Computed values

Calculations on In2SeS in R3m with optB86b-vdW yield a magnetic moment per formula unit of 0.00 μB.

Calculations on Ir3Fe13 in P4/mmm with DFT-r2SCAN yield a magnetic moment per formula unit of 38.75 μB.